Simulation summary

At the PBE+D3 level, wurtzite ZnO (P63mc) (remark: of the electrons alone, at long wavelengths) shows a RI of 2.27 and a double refraction of 0.0133. Measurements on it find a refractive index of 2.013 (zincite, at 589 nm) and a size of the birefringence of 0.016 (zincite, at 589 nm, uniaxial positive).